Cd2SeS (P-4m2), interstitial Se by r2SCAN+rVV10 with HSE06 band edges -> free-to-bound emission linewidth at room temperature (electron capture in charge state +1) 0.35 eV
BaPuO₂(TeO₃)₂ (C2/m, no. 12) by HSE06 hybrid DFT -> calculated minimum direct energy gap 2.87 eV